Simulation summary

With r²SCAN, we obtain for MgRhGa2 (P21/c) an E_form of -0.57 eV atom⁻¹.
Calculations on ZrTiRu₄Sn₂ (P4/mmm, no. 123) (temperature: 300) with Boltzmann equation in PET-MAD, on a structure that the potential relaxed and DFT didn't yield a direction-averaged lattice thermal conductivity at 300 K from the phonon BTE with a machine-learning interatomic potential of 20.68 W/(m·K), a MLIP-BTE lattice thermal conductivity κL in the best-conducting direction at 300 K of 21.02 W/(m·K), a smallest eigenvalue of κ_lat (ML potential, phonon BTE, T = 300 K) of 19.99 W/(m·K), a MLIP-based Boltzmann-transport lattice thermal conductivity anisotropy (highest/lowest direction) at 300 K of 1.05, an orientation-averaged phonon thermal conductivity at 300 K excluding phonon-isotope scattering (BTE with MLIP force constants) of 26.36 W/(m·K) and a mode-averaged relative phonon linewidth ⟨Γ/ω⟩ (MLFF + BTE, 300 K) of 0.20 %.
With r²SCAN, we obtain for Nb₅Rh₄Ir (P4/mmm, no. 123) a compression modulus of 244 GPa.
Calculations on La₂YRhO₆ (R3̄, no. 148) with r²SCAN yield an E_form of -3.03 eV atom⁻¹.
With r²SCAN+rVV10, we obtain for K2VAs2 (Ibam) a c-axis hole effective mass of 0.11 m₀.
With r²SCAN+rVV10, we obtain for a-Ge₀.₅Se₀.₃Si₀.₂ (remark: a learned potential made the glass) a mass density (ρ) of 4.47 g/cm³.
Calculations on the Mo self-interstitial in Y₂Mo₄O₁₅ (P2₁/c, no. 14) (in the growth that favours it most) with r²SCAN with HSE06 band edges yield an E_form at the VBM (q = +6) of -8.30 eV, an E_form at the VBM (q = +5) of -7.92 eV, an E_form at the VBM (q = +4) of -6.76 eV, an E_form at the VBM (q = +3) of -5.07 eV and an E_form at the VBM (q = +2) of -1.82 eV.
With r²SCAN, we obtain for W₂BeB (Amm2, no. 38) an optical dielectric constant (real part, 633 nm) of -0.80 and an ε2 at 633 nm of 16.